DFT results

rock-salt titanium carbide (TiC) | DFT (r2SCAN) | linear CTE α_avg (300 K): 5.724 ppm/K | Grüneisen coefficient at a temperature of 300 K: 1.616 | constant-pressure heat capacity at 300 K: 34.36 J/(mol K) | entropy at 298.15 K: 24.34 J/(mol K); vs experiment: linear thermal expansion coefficient 7.74 10⁻⁶/K (285 to 543 K), heat capacity 8.04 cal/(mol K) (293 K), standard entropy 24.27 J/(mol K) (298 K)
tetragonal MnFe (space group P4/mmm) | PET-OMAD-S (machine-learned potential) | linear CTE α_avg (300 K): 9.984 ppm/K | Grüneisen coefficient at a temperature of 300 K: 2.224 | constant-pressure heat capacity at 300 K: 46.60 J/(mol K) | entropy at 298.15 K: 52.44 J/(mol K)
tetragonal SrMg5N2Sb2 (space group I4/mmm) | PET-OMAD-S (machine-learned potential) | linear CTE α_avg (300 K): 16.10 ppm/K | Grüneisen coefficient at a temperature of 300 K: 1.748 | constant-pressure heat capacity at 300 K: 227.5 J/(mol K) | entropy at 298.15 K: 281.8 J/(mol K)
rock-salt magnesium telluride (MgTe) | DFT (r2SCAN) | linear CTE α_avg (300 K): 19.70 ppm/K | Grüneisen coefficient at a temperature of 300 K: 1.970 | constant-pressure heat capacity at 300 K: 49.70 J/(mol K) | entropy at 298.15 K: 78.78 J/(mol K); vs experiment: MgTe (phase not stated): standard entropy 74.48 J/(mol K) (298.15 K)
cubic Nb3Bi (space group Pm-3n) | PET-OMAD-S (machine-learned potential) | linear CTE α_avg (300 K): 8.873 ppm/K | Grüneisen coefficient at a temperature of 300 K: 2.008 | constant-pressure heat capacity at 300 K: 97.00 J/(mol K) | entropy at 298.15 K: 142.36 J/(mol K)
Au (space group Fm-3m) | DFT (r2SCAN) | linear CTE α_avg (300 K): 17.95 ppm/K | Grüneisen coefficient at a temperature of 300 K: 3.568 | constant-pressure heat capacity at 300 K: 26.18 J/(mol K) | entropy at 298.15 K: 50.46 J/(mol K); vs experiment: linear thermal expansion coefficient 14.2 10⁻⁶/K (annealed), Grüneisen parameter 3.04 (fcc), heat capacity 25.6 J/(mol K) (fcc), standard entropy 47.4 J/(mol K) (fcc, 298.15 K)
monoclinic BaSrMg4As4 (space group C2/m) | DFT (PBEsol) | linear CTE α_avg (300 K): 13.19 ppm/K | Grüneisen coefficient at a temperature of 300 K: 1.296 | constant-pressure heat capacity at 300 K: 238.0 J/(mol K) | entropy at 298.15 K: 336.3 J/(mol K)
cubic Pt4Al3Sn5 (space group P-43m) | DFT (r2SCAN) | linear CTE α_avg (300 K): 10.31 ppm/K | Grüneisen coefficient at a temperature of 300 K: 1.970 | constant-pressure heat capacity at 300 K: 292.6 J/(mol K) | entropy at 298.15 K: 440.4 J/(mol K)
marshite (copper iodide) (CuI), at a pressure of 0.5 GPa | DFT (LDA) | linear CTE α_avg (300 K): 10.66 ppm/K | Grüneisen coefficient at a temperature of 300 K: 1.181 | constant-pressure heat capacity at 300 K: 48.88 J/(mol K) | entropy at 298.15 K: 85.60 J/(mol K); vs experiment: CuI (F-43m) at ambient pressure: linear thermal expansion coefficient 19.2 10⁻⁶/K, heat capacity 54.1 J/(mol K) (298 K); CuI (marshite, F-43m) at ambient pressure: standard entropy 96.6 J/(mol K) (298 K)
cubic Cs2PtH6 (space group Fm-3m) | DFT (PBEsol) (remark: doubtful) | linear CTE α_avg (300 K): 38.21 ppm/K | Grüneisen coefficient at a temperature of 300 K: 1.425 | constant-pressure heat capacity at 300 K: 126.99 J/(mol K) | entropy at 298.15 K: 201.96 J/(mol K)
B2 iron monosilicide (FeSi) | DFT (r2SCAN) | linear CTE α_avg (300 K): 8.447 ppm/K | Grüneisen coefficient at a temperature of 300 K: 2.010 | constant-pressure heat capacity at 300 K: 42.16 J/(mol K) | entropy at 298.15 K: 36.88 J/(mol K); vs experiment: FeSi (P213): linear thermal expansion coefficient 13 10⁻⁶/K (298 K), heat capacity 11.4 cal/(mol K) (298 K), standard entropy 11 cal/(mol K) (298 K)
tetragonal YScS2 (space group P4/mmm) | PET-OMAD-S (machine-learned potential) | linear CTE α_avg (300 K): 10.93 ppm/K | Grüneisen coefficient at a temperature of 300 K: 1.626 | constant-pressure heat capacity at 300 K: 91.84 J/(mol K) | entropy at 298.15 K: 111.20 J/(mol K)